Q: What does r²SCAN give for K2H7P3O9 (space group #2)?
A: The energy above hull is 18 meV/atom, the cohesive energy is 4.20 eV/atom and the density is 2.04 g/cm³.
Measurements on it find a density of 2 g/cm³ (triclinic, single crystal).

Q: What does r²SCAN give for ordered LaAu2Ge0.5Si1.5 (space group #115)?
A: The reflectance (450 nm) is 54 %, the reflectance (550 nm) is 54 %, the reflectance (633 nm) is 50 % and the reflectance (650 nm) is 49 %.

Q: What does r2SCAN with HSE06 band edges give for Sc vacancy in wolframite-type ScNbO4 (space group P2/c) (in the growth that favours it most) (remark: further charges may be stable)?
A: The formation energy with Fermi level at valence band top (charge +2) is 2.41 eV, the formation energy with Fermi level at valence band top (charge +1) is 3.98 eV, the formation energy with Fermi level at valence band top (charge 0) is 5.73 eV, the formation energy with Fermi level at valence band top (charge -1) is 7.67 eV and the formation energy with Fermi level at valence band top (charge -3) is 10.37 eV.

Q: What does r²SCAN give for Y2Rh2Sn (space group #15)?
A: The states at the Fermi level is 0.70 per eV per atom.